Calculations on the SrZrO₃/PbZrO₃ heterojunction, coherently strained to (001)-oriented PbZrO₃ with a dielectric-dependent hybrid+SOC yield a hole barrier from the first layer into the second of -1.264 eV, a calculated first layer's gap of 5.914 eV and a calculated second layer's gap of 3.495 eV. Calculations on the In₀.₄₃₇₅Al₀.₅₆₂₅P/Al₀.₉₃₇₅Ga₀.₀₆₂₅As heterojunction, coherently strained to (110)-oriented AlAs₀.₅₆₂₅P₀.₄₃₇₅ with HSE06+SOC yield a hole barrier from the first layer into the second of -0.300 eV, a calculated first layer's gap of 2.042 eV and a calculated second layer's gap of 1.790 eV. Calculations on the MgS₀.₁₂₅Se₀.₈₇₅/In₀.₈₇₅Al₀.₁₂₅P heterojunction, coherently strained to (110)-oriented In₀.₈₇₅Al₀.₁₂₅P with HSE06+SOC yield a hole barrier from the first layer into the second of -1.377 eV, a calculated first layer's gap of 3.589 eV and a calculated second layer's gap of 1.665 eV. With HSE06+SOC, we obtain for the AlN/Al₀.₆₂₅Ga₀.₃₇₅N heterojunction, coherently strained to (0001)-oriented GaN (remark: this method failed a lab check: barrier for holes) a hole barrier from the first layer into the second of -0.152 eV.